{"formula": "Ta16Au3C8Sb3", "sg": "Imm2", "xc": "DFT (r2SCAN)", "average volume per atom [Å^3/atom]": 15.2}
{"formula": "rhombohedral CsPbF3", "case": "p-type carriers", "xc": "HSE06 + SOC", "600 K Seebeck coefficient when doped to 1e+18 carriers per cubic centimeter [μV K⁻¹]": 530, "600 K Seebeck coefficient when doped to 1e+19 carriers per cubic centimeter [μV K⁻¹]": 334, "600 K Seebeck coefficient when doped to 1e+20 carriers per cubic centimeter [μV K⁻¹]": 152, "600 K Seebeck coefficient when doped to 1e+21 carriers per cubic centimeter [μV K⁻¹]": 51}
{"formula": "CaInI3", "sg": "Cmcm", "case": "(010) surface", "xc": "the study of adsorption in HSE06+D4 (starting from r2SCAN+rVV10's structures)", "adsorption energy ΔE_H calculated with HSE06+D4 [eV]": 1.36}
{"formula": "WPt6Cu5", "sg": "Cmmm, no. 65", "xc": "DFT (r2SCAN)", "density of states at the Fermi level [per eV per atom]": 0.48}
{"formula": "Y4TeSe5", "sg": "C2/m", "xc": "hybrid DFT (HSE06)", "calculated minimum direct energy gap [eV]": 0.83, "calculated band gap including spin-orbit coupling [eV]": 0.72, "calculated Eg^dir (with SOC) [eV]": 0.72}
{"formula": "TlBa2LaO5", "sg": "Cmc21", "xc": "DFT (r2SCAN)", "hole mass along the a-axis [m_0]": 1.9, "hole mass parallel to the c-axis [m_0]": 3.9, "hole eff. mass (b direction) [m_0]": 26}
{"formula": "m-HfO2", "case": "complex of an yttrium dopant on a hafnium site and an aluminum dopant on a hafnium site", "xc": "DFT (r2SCAN)", "remark": "the host may rearrange around Al_Hf–Y_Hf(0)", "metastable acceptor ionization energy (0/-) [eV]": 0.62}
{"formula": "La2Mg3Ni2In", "sg": "Cm, no. 8", "xc": "DFT (r2SCAN)", "number of electrons in occupied 5d states per La atom": 2.7, "centre of gravity of the occupied La 5d states with respect to the Fermi energy [eV]": -1.92, "number of electrons in occupied 4f states per La atom": 0.2, "centre of gravity of the occupied La 4f states with respect to the Fermi energy [eV]": -1.33, "number of electrons in occupied 3d states per Ni atom": 9.0, "centre of gravity of the occupied Ni 3d states with respect to the Fermi energy [eV]": -1.76}